Calculated properties

r2SCAN meta-GGA run on Cu2 Li2 O9 S2 [#77] finished: shear elastic modulus = 25.7 GPa, Young modulus = 63.8 GPa, Poisson's ratio = 0.24, density = 3.31 g cm⁻³, bulk modulus B = 37.3 GPa, A^U = 1.0
HSE06 hybrid DFT run on amorphous TeO2, interstitial F, mean over sites (remark: this method failed its lab check; a learned potential made the glass) finished: E(−1/0) - E_VBM = 0.79 eV, E_CBM - E(−1/0) = 3.14 eV
r²SCAN+SOC run on Co2 Mn1 O6 [#2] finished: magnetocrystalline anisotropy energy per unit volume = 0.23 MJ/m³, anisotropy energy E_ani = 0.043 meV per magnetic atom
r²SCAN+rVV10 run on As1 Bi3 Ga4 [#215] finished: interband part of Im ε(ω) at a photon energy of 0.5 eV = 6.0, interband part of Im ε(ω) at a photon energy of 0.75 eV = 7.4, interband part of Im ε(ω) at a photon energy of 1 eV = 17, interband part of Im ε(ω) at a photon energy of 1.25 eV = 21, interband part of Im ε(ω) at a photon energy of 1.5 eV = 16, interband part of Im ε(ω) at a photon energy of 2 eV = 12
r2SCAN meta-GGA run on Ag2VO2(PO4) [C2/m] finished: energy above the hull (EAH) = 0.0 meV atom⁻¹, cohesive energy (E_coh) = 4.90 eV atom⁻¹, density = 5.36 g cm⁻³
r²SCAN with HSE06 band edges run on Cu1 Hf2 La1 N4 [#63], Ho substitutional on La (HoLa), in equilibrium with the phases into which the crystal would decompose finished: formation energy with the Fermi level at midgap = 1.06 eV
WC run on Ir2CoPt [P4mm], spins up-up-down-down finished: average DOS within approximately ±0.4 eV of the Fermi level = 1.253 states/eV per atom, maximum spin magnetic moment on a single atom = 1.300 μB
r2SCAN meta-GGA run on Be1 Pd2 [#139] finished: shear elastic modulus = 70.1 GPa, Young modulus = 187 GPa, Poisson's ratio = 0.33, density = 9.92 g cm⁻³, bulk modulus B = 183 GPa, A^U = 0.63
HSE06 hybrid DFT run on (311) cuprite dicopper oxide surface, 6.4 Å film finished: calculated lowest direct bandgap = 1.839 eV; vs measured: bulk Cu2O (cuprite, Pn-3m): band gap 2.1 eV
rVV10 run on Ge5 P6 Si1 [#8] finished: average volume per atom = 22.4 Å³/atom
r2SCAN meta-GGA run on In1 O1 Y4 Zn1 [#63] finished: worst-axis ρ_0λ = 51.6 ×10⁻¹⁶ Ω m²
r²SCAN+U run on La4Co3CrO12 [P-1] finished: Bader volume averaged over La sites = 16.8 Å³, Bader volume averaged over Co sites = 7.1 Å³, Bader volume averaged over Cr sites = 7.2 Å³, Bader volume averaged over O sites = 10.9 Å³
r2SCAN meta-GGA run on Sc4 Ti1 Zn5 [#123] finished: average QTAIM charge of Sc = 1.44 e, average QTAIM charge of Ti = 1.03 e, average QTAIM charge of Zn = -1.36 e
r²SCAN+rVV10 run on K2 Na1 P1 [#194] finished: effective hole mass parallel to the ab plane = 2.5 m_e, c-axis hole effective mass = 3.9 m_e
r²SCAN+rVV10 run on C2H5Cl3O [#29] finished: elastic modulus c11 = 11.1 GPa, elastic modulus c12 = 8.4 GPa, elastic modulus c13 = 7.8 GPa, elastic modulus c22 = 12.8 GPa, elastic modulus c23 = 5.0 GPa, elastic modulus c33 = 12.7 GPa
r²SCAN+rVV10 with HSE06 band edges run on stannite Cu2CdGeTe4, Cu-site vacancy (VCu) finished: E(−1/0) - E_VBM = 0.04 eV, E_CBM - E(−1/0) = 0.65 eV
r²SCAN+rVV10 run on Ag2Ga2TeSe3 [C2], (20-1) surface, ending in Ag over Se, from the bulk band edges finished: surface IP = 5.36 eV
HSE06 hybrid DFT run on Na3TaSe3Te [Cmc21] finished: calculated lowest direct bandgap = 1.954 eV
r2SCAN meta-GGA run on Pt2 Ta5 Ti1 [#115] finished: elastic modulus c11 = 457 GPa, elastic modulus c12 = 122 GPa, elastic modulus c13 = 123 GPa, elastic modulus c33 = 440 GPa, elastic modulus c44 = 89.1 GPa, elastic modulus c66 = 90.9 GPa
r2SCAN meta-GGA run on Ag3Zn2 [C2/m] finished: interband part of Im ε(ω) at a photon energy of 0.5 eV = 32, interband part of Im ε(ω) at a photon energy of 0.75 eV = 28, interband part of Im ε(ω) at a photon energy of 1 eV = 23, interband part of Im ε(ω) at a photon energy of 1.25 eV = 17, interband part of Im ε(ω) at a photon energy of 1.5 eV = 8.1, interband part of Im ε(ω) at a photon energy of 2 eV = 4.7
r2SCAN meta-GGA run on Ge1 Ni2 Sr1 [#194] finished: spectral width of the hyperbolic regime = 0.88 eV, mean interband ε″ (800–2500 nm) = 7.4
r2SCAN meta-GGA run on Fe2 Mg3 Y4 [#10] finished: nearest-neighbour Fe–Fe distance = 2.19 angstrom, minimum Y–Fe interatomic distance = 2.80 angstrom, minimum Mg–Fe interatomic distance = 3.10 angstrom
r²SCAN+rVV10 run on Na3PtSb2 [Immm] finished: worst-axis ρ_0λ = 121 ×10⁻¹⁶ Ω m²
r²SCAN with HSE06 band edges run on hafnium vanadate [#205], Cl substitutional on O (Cl_O), site 24d at 0.06 0.7 0.41 (remark: further charges may be stable) finished: ZPL energy for hole capture by the 0 charge state = 3.20 eV, reorganization energy for hole capture by the q = 0 defect = 0.89 eV, average vibrational quantum for hole capture by a center of charge 0 = 92 meV, lower-bound Huang-Rhys factor for capture of a hole by the defect with charge 0 = 9.6, peak photon energy emitted if hole capture by the 0 charge state is radiative = 2.31 eV
r²SCAN+SOC run on Ca1 P2 [#14] (remark: The undoped crystal's own electrons and holes change the coefficient by 10 μV/K or more up to 10¹⁸ per cm³ at 900 K, and the second set's often at heavier doping and lower temperature too. Those values hang on the gap, and on giving electrons and holes the same relaxation time. r2SCAN usually makes a gap too narrow. HSE06 gives these bands a gap of 1.52 eV) finished: undoped conductivity σ divided by scattering time τ at 600 K = 0.00018 ×10¹⁸ per Ω m s, undoped conductivity σ divided by scattering time τ at 900 K = 0.011 ×10¹⁸ per Ω m s
rigid-ion Morse (force field) run on ordered Si0.5Ge0.5O2 [#9], +1.6% biaxial strain in the (001) plane (remark: doubtful) finished: average volume per atom = 19.2 Å³/atom
r²SCAN+rVV10 run on C22H14N2 [#2] finished: shear elastic modulus = 5.5 GPa, Young modulus = 14.5 GPa, Poisson's ratio = 0.31, density = 1.28 g cm⁻³, bulk modulus B = 9.2 GPa, A^U = 17
DFT (PBEsol) run on Hg1 Mn1 Te2 [#166], spins tetrahedral (remark: doubtful) finished: E − E(FM start) = 80.58 meV per Mn atom
r²SCAN+U run on manganese(IV) selenite [#14], at 600 K finished: phonon thermal conductivity (κ_ph) = 5.4 W/m-K, isotope-pure lattice thermal conductivity (LTC) = 5.4 W/m-K, lattice contribution to the thermal conductivity with 100 nm grains = 3.9 W/m-K, lattice thermal diffusivity = 2.0 mm²/s, isochoric heat capacity Cv = 2.69 MJ/(m³ K), mode-heat-capacity-weighted average anharmonic linewidth as a percentage of frequency = 2.6
r²SCAN+rVV10, without spin-orbit coupling, averaged at 300 K, over all directions run on Ag2 Cl8 Mg1 Sn2 [#34] finished: average effective mass of holes = 0.84 m_e
r²SCAN+rVV10 run on ordered K0.5Na2.5P [#71] finished: energy above the hull (EAH) = 63 meV atom⁻¹, cohesive energy (E_coh) = 2.10 eV atom⁻¹, density = 1.56 g cm⁻³
HSE06 hybrid DFT run on Cd1 Na2 S4 Sn1 [#82] finished: calculated energy gap = 2.97 eV